DFT results

Compound  Symmetry  Case  Theory  Electronic specific heat coefficient [mJ/(mol K²)]  experimental value
CoAuBi3  No. 11  -  PBEsol+DMFT  7.050  -
NbPd2  No. 71  -  PBEsol+DMFT  4.491  -
V2MoSi  P42/mmc  -  PBEsol+DMFT  6.296  -
MgNi3S4  P-43m  +3% shear strain between [001] and [110]  PBEsol+DMFT  22.520  -
TiRh2In  No. 123  -  PBEsol+DMFT  6.440  -
FeCo3N4  P-43m  -  PBEsol+DMFT  22.800  -
Ca2Rh3As  No. 166  -  PBEsol+DMFT  8.190  -
SrMn2C2  No. 139  -  PBEsol+DMFT  25.745  -
MAX-phase niobium gallium carbide (Nb2GaC)  -  -  PBEsol+DMFT  4.528  -
YTaNbGe2  F222  -  PBEsol+DMFT  3.790  -
RuIr3  Pm-3m  -  PBEsol+DMFT  9.688  -
Zr3PdNi3P4  No. 6  -  PBEsol+DMFT  6.81  -
Hf3MoN3  No. 160  at 3 GPa  PBEsol+DMFT  12.404  -
Ni7Hg  No. 225  -  PBEsol+DMFT  138.96  -
niobium disulfide (NbS2)  No. 166  uniaxially strained by +1.5% along [1-100]  PBEsol+DMFT  5.274  unstrained NbS2 (phase not stated): Sommerfeld coefficient = 10.71 mJ/(mol K²)
RuRh8  No. 139  -  PBEsol+DMFT  29.043  -